| Formula | Symmetry | System | Theory | Mean atomic volume [Å³/atom] |
|---|---|---|---|---|
| FeW2B2 | P4/mbm, tetragonal | - | DFT (PBEsol) | 10.3 |
| GaIr4Ca2Si3 | P-4m2, tetragonal | - | r2SCAN meta-GGA | 17.0 |
| Ca2SSe | R-3m | -0.75% uniaxial strain along [0001] | r2SCAN meta-GGA | 24.6 |
| NiZr8 | I4/mmm, tetragonal | - | MACE-MPA-0 (machine-learned potential) | 21.6 |
| Ga9AgMg2 | P4/mmm, tetragonal | - | r2SCAN meta-GGA | 17.7 |
| Zn2Ru2LaC | P4/mmm, tetragonal | - | vdW-DF-cx | 15.5 |
| Nb2ZrTe6 | C2/m, monoclinic | - | rev-vdW-DF2 | 27.3 |
| BiMg2Na3O6 | C2/m, monoclinic | - | optB86b-vdW | 11.7 |
| Cd2In3AlO8 | R-3m | - | PET-OMAD-S (machine-learned potential) | 13.0 |
| ScAgGe | P-62m | - | r2SCAN meta-GGA | 18.4 |
| AgF2H | R-3m, rhombohedral | +1% biaxial strain in the (0001) plane | PET-OMat-S+D3(BJ) (machine-learned potential) | 14.5 |
| InPd4Sr2Ge3 | P-4m2, tetragonal | - | r2SCAN meta-GGA | 20.5 |
| Al4RhBaSi2 | P4/mmm, tetragonal | - | r2SCAN meta-GGA | 19.1 |
| Mg4Ag2Zn3 | P-3m1 | - | r2SCAN meta-GGA | 17.4 |
| V2TiAs3 | Pmc21, orthorhombic | - | r2SCAN meta-GGA | 16.4 |
| Y6Ge2SbSe3 | C2/m | - | r²SCAN+rVV10 | 25.5 |